DFT results

Compound; Space group; System; Functional; Remark; Result
Ca2Cu3; Immm; -; DFT (r2SCAN); -; "formation energy relative to the convex hull 6 meV atom⁻¹; E_coh 3.27 eV per atom; electronic density of states at the Fermi level N(EF) 0.46 per eV per atom; bare Sommerfeld coefficient 5.40 mJ/(mol K²); mass per unit volume 4.54 g/cc"
glassy Ta2O5-doped HfO2 (5.8 mol% Ta2O5); -; -; r²SCAN+rVV10; a learned potential made the glass; "phonon entropy at 300 K 2.44 k_B per atom; zero-point vibrational energy 68.1 meV atom⁻¹"
full-Heusler GeMnPd2; -; -; DFT (r2SCAN); -; "formation energy relative to the convex hull 63 meV atom⁻¹; E_coh 4.25 eV per atom; electronic density of states at the Fermi level N(EF) 0.41 per eV per atom; bare Sommerfeld coefficient 3.88 mJ/(mol K²); mass per unit volume 9.55 g/cc"
Co2OSiV3; Fd-3m; -; r²SCAN, harmonic; -; "edge wavenumber ratio ν_high/ν_low for the first gap in the r2SCAN lattice vibration spectrum (1 in the absence of a gap) 1.18; r2SCAN zero-point vibrational energy 54.3 meV atom⁻¹; r2SCAN phonon entropy Sph(298 K) 142.8 J/(mol K); CV per unit volume at 298 K (r²SCAN, harmonic) 3.22 MJ/(m³·K)"
Rh4PdPt8; C2/m; -; DFT (r2SCAN); -; "formation energy relative to the convex hull 7 meV atom⁻¹; E_coh 5.51 eV per atom; electronic density of states at the Fermi level N(EF) 1.30 per eV per atom; bare Sommerfeld coefficient 39.8 mJ/(mol K²); mass per unit volume 17.86 g/cc; formation energy with SOC -0.028 eV per atom"
LaMn3Ga4O12; Im-3; -; r²SCAN+U; -; "heat capacity at 50 K and constant volume 42 J/(mol K); heat capacity at 100 K and constant volume 138 J/(mol K); heat capacity at 200 K and constant volume 292 J/(mol K); heat capacity at 298 K and constant volume 378 J/(mol K); heat capacity at 600 K and constant volume 462 J/(mol K); heat capacity at 1000 K and constant volume 484 J/(mol K)"
HgY; Pm-3m; -; PET-OMAD-S (machine-learned potential); -; "orientation-averaged linear thermal expansion coefficient αL(300 K) 16.16 ×10⁻⁶ K⁻¹; Grüneisen γ(300 K) 1.964; heat capacity Cp at 300 K 50.48 J/(mol K); absolute entropy at 298.15 K 100.34 J/(mol K)"
Co5Sn7; I4mm; -; DFT (r2SCAN); -; "formation energy relative to the convex hull 80 meV atom⁻¹; E_coh 3.79 eV per atom; electronic density of states at the Fermi level N(EF) 0.41 per eV per atom; bare Sommerfeld coefficient 11.5 mJ/(mol K²); mass per unit volume 8.80 g/cc; formation energy with SOC 0.082 eV per atom"
Co3CrSc2; P6_3/mmc; -; DFT (r2SCAN); -; "formation energy relative to the convex hull 114 meV atom⁻¹; E_coh 4.41 eV per atom; electronic density of states at the Fermi level N(EF) 0.79 per eV per atom; bare Sommerfeld coefficient 11.22 mJ/(mol K²); mass per unit volume 6.09 g/cc"
GaNi3Pt4; I4/mmm; -; DFT (r2SCAN); -; "formation energy relative to the convex hull 5 meV atom⁻¹; E_coh 5.23 eV per atom; electronic density of states at the Fermi level N(EF) 0.73 per eV per atom; bare Sommerfeld coefficient 13.84 mJ/(mol K²); mass per unit volume 15.85 g/cc; formation energy with SOC -0.279 eV per atom"
LuInP2O8; I-4m2; -; DFT (PBEsol); -; "absolute entropy at 298.15 K 201.5 J/(mol K); n∞ (orientational average) 1.861; refractive index difference ne − no 0.090"
Nb3S6W; R3; -; PBEsol+DMFT; -; electronic specific heat coefficient 19.62 mJ/(mol K²)
Ti2Co3Ir2Pt; C2/m; -; PBEsol+DMFT; -; electronic specific heat coefficient 26.760 mJ/(mol K²)
AgAlS2; Pna2_1; -; DFT (r2SCAN); -; "S_vib at 50 K 20.8 J/(mol K); S_vib at 100 K 47.2 J/(mol K); S_vib at 200 K 91.6 J/(mol K); S_vib at 298 K 124.8 J/(mol K); S_vib at 600 K 189.6 J/(mol K); S_vib at 1000 K 239.2 J/(mol K)"
AlC4Ti3; Pm-3m; -; DFT (r2SCAN); -; "average atomic volume at 300 K 10.16 Å³/atom; ρ(300 K) 4.47 g/cc; bulk modulus K0 in the static approximation 244 GPa; volumetric elastic modulus at 0 K 237 GPa; volumetric elastic modulus at 300 K 235 GPa; heat capacity Cp at 300 K 146.4 J/(mol K)"
SmMg2Cu9; P63/mmc; -; DFT (r2SCAN); -; "formation energy relative to the convex hull 0.0 meV atom⁻¹; electronic density of states at the Fermi level N(EF) 0.37 per eV per atom; bare Sommerfeld coefficient 10.3 mJ/(mol K²); mass per unit volume 7.42 g/cc"
Ba2LaO6Pa; P2_1/c; -; DFT (r2SCAN); -; "S_vib at 50 K 33 J/(mol K); S_vib at 100 K 99 J/(mol K); S_vib at 200 K 211 J/(mol K); S_vib at 298 K 293 J/(mol K); S_vib at 600 K 455 J/(mol K); S_vib at 1000 K 579 J/(mol K)"
Ni2P; I4/mcm; at a pressure of 8 GPa; PBEsol+DMFT; -; electronic specific heat coefficient 5.418 mJ/(mol K²)
Mg2Pt5Rh; Pbam; -; DFT (r2SCAN); -; "formation energy relative to the convex hull 15 meV atom⁻¹; E_coh 5.23 eV per atom; electronic density of states at the Fermi level N(EF) 0.88 per eV per atom; bare Sommerfeld coefficient 16.48 mJ/(mol K²); mass per unit volume 15.58 g/cc; formation energy with SOC -0.545 eV per atom"
O10Sn4Ti; P-42_1m; -; r²SCAN, harmonic, at constant volume; -; CV(298 K) from r2SCAN harmonic phonons 278 J/(mol K)
BaSr2Sn6; P6/mmm; -; DFT (r2SCAN); -; "formation energy relative to the convex hull 127 meV atom⁻¹; E_coh 3.31 eV per atom; electronic density of states at the Fermi level N(EF) 0.42 per eV per atom; bare Sommerfeld coefficient 8.82 mJ/(mol K²); mass per unit volume 5.54 g/cc; formation energy with SOC -0.510 eV per atom"
As2BaMgSr; Cmc2_1; -; r²SCAN+rVV10; -; "heat capacity at 50 K and constant volume 49.0 J/(mol K); heat capacity at 100 K and constant volume 90.5 J/(mol K); heat capacity at 200 K and constant volume 113.5 J/(mol K); heat capacity at 298 K and constant volume 119.5 J/(mol K); heat capacity at 600 K and constant volume 123.5 J/(mol K); heat capacity at 1000 K and constant volume 124.0 J/(mol K)"
AuBiNiSbSr; P4/nmm; -; PBEsol+DMFT; -; electronic specific heat coefficient 5.505 mJ/(mol K²)
AgMnPt6; P4/mmm; -; DFT (r2SCAN); -; "formation energy relative to the convex hull 27 meV atom⁻¹; E_coh 5.28 eV per atom; electronic density of states at the Fermi level N(EF) 0.81 per eV per atom; bare Sommerfeld coefficient 15.28 mJ/(mol K²); mass per unit volume 18.1 g/cc; formation energy with SOC -0.238 eV per atom"